Calculated properties

BaCaSn3 (Cmcm) was studied in r²SCAN, where its states at the Fermi level equals 0.31 per eV per atom.
Within r²SCAN, HfNb2Cr8Al (R3m, no. 160) is found to have a states at the Fermi level of 0.60 per eV per atom.